{"compound": "ZnIn2SnF6", "space_group": "R-3", "method": "r2SCAN", "absolute value of the nuclear quadrupole coupling constant of indium [MHz]": 294, "maximum indium nuclear quadrupole resonance (NQR) frequency [MHz]": 49.0, "V_zz(Sn) [×10²¹ V/m²]": -15.6, "Sn quadrupolar asymmetry parameter η_Q": 0.00, "V_zz(F) [×10²¹ V/m²]": -4.72, "F quadrupolar asymmetry parameter η_Q": 0.95}